Calculations on TlUCl5 [C2/c, no. 15] with DFT-HSE06 yield a calculated band gap of 3.3 eV.